{"compound": "monoclinic ordered Ga0.5Al0.5Cl2", "space_group": "No. 14", "method": "a calculation of effective masses (r²SCAN on HSE06's structure, without spin-orbit coupling)", "distance from the electrons' edge to the other spin's [eV]": 0.00, "electrons' distance to the next band at their edge [eV]": 0.04, "holes' least distance to the next band, among the states near their edge [eV]": 0.00, "hole mass in the lightest direction [mₑ]": 9.98, "hole mass in the heaviest direction [mₑ]": 12.71, "distance from the holes' edge to the other spin's [eV]": 0.00}